First-principles data

r²SCAN+rVV10 run on Pm-3m HfRu(100) on Pnma SrV2O6(100) (remark: this method failed a lab check: work of separation) finished: work of separation per unit area = 3.34 J/m^2
r2SCAN run on tetragonal BaFe2Sb2 in #139 finished: calculated VBM–CBM gap = 0.00 eV
r2SCAN run on monoclinic K3Ho(PO4)2 in #11 finished: VB1–VB2 splitting = 0.00 eV
HSE06 + spin-orbit coupling run on rhombohedral Ba2CuO2Br in #166, electron transport finished: Seebeck coefficient S at room temperature and doping concentration 1e+18 cm⁻³ = -596 μV K⁻¹, Seebeck coefficient S at room temperature and doping concentration 1e+19 cm⁻³ = -399 μV K⁻¹, Seebeck coefficient S at room temperature and doping concentration 1e+20 cm⁻³ = -210 μV K⁻¹, Seebeck coefficient S at room temperature and doping concentration 1e+21 cm⁻³ = -69 μV K⁻¹